Simulation summary

pyrochlore Hg2Ni2OF6
functional: r2SCAN+U
Neel temperature: 2.6 K
mean field temperature: 28 K
Curie Weiss temperature: -84 K
magnon bandwidth: 14 meV